DFT results

compound & space group & functional & result \\
\hline
Sc4GaBiN & Cmcm & DFT-r2SCAN & plasma frequency 1.63 eV; rms Fermi velocity 1.96 ×10⁵ m/s; resistivity times mean free path 38.5 ×10⁻¹⁶ Ω m²; lowest plasma frequency 1.55 eV; highest plasma frequency 1.74 eV; resistivity times mean free path along best axis 33.1 ×10⁻¹⁶ Ω m² \\
LaCuAuIn & #216 & DFT-r2SCAN & plasma frequency 4.55 eV; rms Fermi velocity 6.77 ×10⁵ m/s; resistivity times mean free path 16.7 ×10⁻¹⁶ Ω m² \\
Mg2Pd4BiSb & #166 & DFT-r2SCAN & plasma frequency 5.33 eV; rms Fermi velocity 7.83 ×10⁵ m/s; resistivity times mean free path 13.6 ×10⁻¹⁶ Ω m²; lowest plasma frequency 5.32 eV; highest plasma frequency 5.37 eV; resistivity times mean free path along best axis 13.6 ×10⁻¹⁶ Ω m² \\
Pt5Cu & Cmmm & DFT-r2SCAN & plasma frequency 5.48 eV; rms Fermi velocity 4.21 ×10⁵ m/s; resistivity times mean free path 7.90 ×10⁻¹⁶ Ω m²; lowest plasma frequency 4.72 eV; highest plasma frequency 6.32 eV; resistivity times mean free path along best axis 6.10 ×10⁻¹⁶ Ω m² \\
La6RuRh2Pd & #146 & DFT-r2SCAN & plasma frequency 2.31 eV; rms Fermi velocity 3.38 ×10⁵ m/s; resistivity times mean free path 34.0 ×10⁻¹⁶ Ω m²; lowest plasma frequency 2.14 eV; highest plasma frequency 2.62 eV; resistivity times mean free path along best axis 27.2 ×10⁻¹⁶ Ω m² \\
La6RhPd5 & #71 & DFT-r2SCAN & plasma frequency 4.73 eV; rms Fermi velocity 5.43 ×10⁵ m/s; resistivity times mean free path 12.6 ×10⁻¹⁶ Ω m²; lowest plasma frequency 4.45 eV; highest plasma frequency 4.96 eV; resistivity times mean free path along best axis 11.6 ×10⁻¹⁶ Ω m² \\
Ti4In2C & I41/amd & DFT-r2SCAN & plasma frequency 2.15 eV; rms Fermi velocity 2.66 ×10⁵ m/s; resistivity times mean free path 29.4 ×10⁻¹⁶ Ω m²; lowest plasma frequency 2.11 eV; highest plasma frequency 2.23 eV; resistivity times mean free path along best axis 29.2 ×10⁻¹⁶ Ω m² \\
Sc2Pd3Si5 & Ibam & DFT-r2SCAN & plasma frequency 3.22 eV; rms Fermi velocity 4.75 ×10⁵ m/s; resistivity times mean free path 24.2 ×10⁻¹⁶ Ω m²; lowest plasma frequency 2.45 eV; highest plasma frequency 3.66 eV; resistivity times mean free path along best axis 18.4 ×10⁻¹⁶ Ω m² \\
K2CaRhO4 & #10 & DFT-r2SCAN & plasma frequency 0.97 eV; rms Fermi velocity 1.26 ×10⁵ m/s; resistivity times mean free path 68.4 ×10⁻¹⁶ Ω m²; lowest plasma frequency 0.57 eV; highest plasma frequency 1.19 eV; resistivity times mean free path along best axis 45.7 ×10⁻¹⁶ Ω m² \\
Ca6Ag3Si5 & #8 & DFT-r2SCAN & plasma frequency 2.14 eV; rms Fermi velocity 3.14 ×10⁵ m/s; resistivity times mean free path 40.0 ×10⁻¹⁶ Ω m²; lowest plasma frequency 0.75 eV; highest plasma frequency 3.10 eV; resistivity times mean free path along best axis 20.3 ×10⁻¹⁶ Ω m² \\
V11Rh & #71 & DFT-r2SCAN & plasma frequency 5.46 eV; rms Fermi velocity 3.68 ×10⁵ m/s; resistivity times mean free path 6.56 ×10⁻¹⁶ Ω m²; lowest plasma frequency 4.75 eV; highest plasma frequency 6.26 eV; resistivity times mean free path along best axis 5.25 ×10⁻¹⁶ Ω m² \\
Y2Co2Cu & #71 & DFT-r2SCAN & plasma frequency 2.95 eV; rms Fermi velocity 3.44 ×10⁵ m/s; resistivity times mean free path 20.8 ×10⁻¹⁶ Ω m²; lowest plasma frequency 2.17 eV; highest plasma frequency 3.79 eV; resistivity times mean free path along best axis 12.5 ×10⁻¹⁶ Ω m² \\
ZrTiCoPd & #99 & DFT-r2SCAN & plasma frequency 3.89 eV; rms Fermi velocity 4.03 ×10⁵ m/s; resistivity times mean free path 14.6 ×10⁻¹⁶ Ω m²; lowest plasma frequency 2.47 eV; highest plasma frequency 4.43 eV; resistivity times mean free path along best axis 11.5 ×10⁻¹⁶ Ω m² \\
Sc8Ge3BiTe4 & R-3m & DFT-r2SCAN & plasma frequency 2.63 eV; rms Fermi velocity 5.64 ×10⁵ m/s; resistivity times mean free path 40.5 ×10⁻¹⁶ Ω m²; lowest plasma frequency 2.54 eV; highest plasma frequency 2.68 eV; resistivity times mean free path along best axis 39.6 ×10⁻¹⁶ Ω m² \\
La2Pd3PtZn4 & P-4m2 & DFT-r2SCAN & plasma frequency 4.25 eV; rms Fermi velocity 5.28 ×10⁵ m/s; resistivity times mean free path 15.2 ×10⁻¹⁶ Ω m²; lowest plasma frequency 3.63 eV; highest plasma frequency 4.53 eV; resistivity times mean free path along best axis 13.3 ×10⁻¹⁶ Ω m² \\
Sc4Pt2Ga & R-3m & DFT-r2SCAN & plasma frequency 2.65 eV; rms Fermi velocity 2.93 ×10⁵ m/s; resistivity times mean free path 21.9 ×10⁻¹⁶ Ω m²; lowest plasma frequency 2.40 eV; highest plasma frequency 2.77 eV; resistivity times mean free path along best axis 20.7 ×10⁻¹⁶ Ω m² \\
RhPtAuIn & #47 & DFT-r2SCAN & plasma frequency 5.04 eV; rms Fermi velocity 4.41 ×10⁵ m/s; resistivity times mean free path 10.0 ×10⁻¹⁶ Ω m²; lowest plasma frequency 4.51 eV; highest plasma frequency 5.42 eV; resistivity times mean free path along best axis 9.12 ×10⁻¹⁶ Ω m² \\
HfVB3 & #63 & DFT-r2SCAN & plasma frequency 3.34 eV; rms Fermi velocity 4.64 ×10⁵ m/s; resistivity times mean free path 22.6 ×10⁻¹⁶ Ω m²; lowest plasma frequency 3.15 eV; highest plasma frequency 3.61 eV; resistivity times mean free path along best axis 18.4 ×10⁻¹⁶ Ω m² \\
Nb2NiSe4S2 & #12 & r2SCAN+rVV10 & plasma frequency 1.95 eV; rms Fermi velocity 3.86 ×10⁵ m/s; resistivity times mean free path 52.8 ×10⁻¹⁶ Ω m²; lowest plasma frequency 0.32 eV; highest plasma frequency 3.16 eV; resistivity times mean free path along best axis 21.0 ×10⁻¹⁶ Ω m² \\
HfZr3N & Cm & DFT-r2SCAN & plasma frequency 1.43 eV; rms Fermi velocity 2.11 ×10⁵ m/s; resistivity times mean free path 56.7 ×10⁻¹⁶ Ω m²; lowest plasma frequency 1.13 eV; highest plasma frequency 1.83 eV; resistivity times mean free path along best axis 37.3 ×10⁻¹⁶ Ω m² \\
LaYCo10 & Pmmm & DFT-r2SCAN & plasma frequency 3.44 eV; rms Fermi velocity 3.16 ×10⁵ m/s; resistivity times mean free path 17.4 ×10⁻¹⁶ Ω m²; lowest plasma frequency 2.83 eV; highest plasma frequency 4.04 eV; resistivity times mean free path along best axis 12.8 ×10⁻¹⁶ Ω m² \\
BaCaBi & #129 & r2SCAN+rVV10 & plasma frequency 1.18 eV; rms Fermi velocity 2.50 ×10⁵ m/s; resistivity times mean free path 109 ×10⁻¹⁶ Ω m²; lowest plasma frequency 1.17 eV; highest plasma frequency 1.21 eV; resistivity times mean free path along best axis 106 ×10⁻¹⁶ Ω m² \\
Cu2AuAlS4 & #121 & DFT-r2SCAN & plasma frequency 2.81 eV; rms Fermi velocity 2.64 ×10⁵ m/s; resistivity times mean free path 19.0 ×10⁻¹⁶ Ω m²; lowest plasma frequency 2.71 eV; highest plasma frequency 2.86 eV; resistivity times mean free path along best axis 17.9 ×10⁻¹⁶ Ω m² \\
TaNi6Zn & P-6m2 & DFT-r2SCAN & plasma frequency 2.54 eV; rms Fermi velocity 2.86 ×10⁵ m/s; resistivity times mean free path 23.8 ×10⁻¹⁶ Ω m²; lowest plasma frequency 2.22 eV; highest plasma frequency 3.08 eV; resistivity times mean free path along best axis 14.5 ×10⁻¹⁶ Ω m² \\
BiGaSe & #156 & r2SCAN+rVV10 & plasma frequency 5.09 eV; rms Fermi velocity 13.2 ×10⁵ m/s; resistivity times mean free path 25.0 ×10⁻¹⁶ Ω m²; lowest plasma frequency 0.25 eV; highest plasma frequency 6.23 eV; resistivity times mean free path along best axis 16.7 ×10⁻¹⁶ Ω m² \\
Ag3Zn7Al2 & P2/m & DFT-r2SCAN & plasma frequency 6.06 eV; rms Fermi velocity 9.92 ×10⁵ m/s; resistivity times mean free path 14.2 ×10⁻¹⁶ Ω m²; lowest plasma frequency 5.65 eV; highest plasma frequency 6.31 eV; resistivity times mean free path along best axis 12.8 ×10⁻¹⁶ Ω m² \\
Hf5NbRh4 & #123 & DFT-r2SCAN & plasma frequency 4.50 eV; rms Fermi velocity 4.40 ×10⁵ m/s; resistivity times mean free path 11.4 ×10⁻¹⁶ Ω m²; lowest plasma frequency 2.05 eV; highest plasma frequency 5.32 eV; resistivity times mean free path along best axis 8.32 ×10⁻¹⁶ Ω m² \\
Mg3Ag2Zn2P4 & #164 & DFT-r2SCAN & plasma frequency 1.37 eV; rms Fermi velocity 3.85 ×10⁵ m/s; resistivity times mean free path 109 ×10⁻¹⁶ Ω m²; lowest plasma frequency 0.73 eV; highest plasma frequency 1.60 eV; resistivity times mean free path along best axis 82.6 ×10⁻¹⁶ Ω m² \\
Mg2Pd5Pt & Pbam & DFT-r2SCAN & plasma frequency 4.92 eV; rms Fermi velocity 4.05 ×10⁵ m/s; resistivity times mean free path 10.0 ×10⁻¹⁶ Ω m²; lowest plasma frequency 4.62 eV; highest plasma frequency 5.08 eV; resistivity times mean free path along best axis 9.23 ×10⁻¹⁶ Ω m² \\
Sr3Ir2Ga3 & #63 & DFT-r2SCAN & plasma frequency 2.66 eV; rms Fermi velocity 3.23 ×10⁵ m/s; resistivity times mean free path 26.4 ×10⁻¹⁶ Ω m²; lowest plasma frequency 1.45 eV; highest plasma frequency 3.24 eV; resistivity times mean free path along best axis 18.0 ×10⁻¹⁶ Ω m² \\